{"formula": "tetragonal Ta₄Ir", "sg": "I4/m", "xc": "r2SCAN", "formation energy from the elements [eV per atom]": -0.34}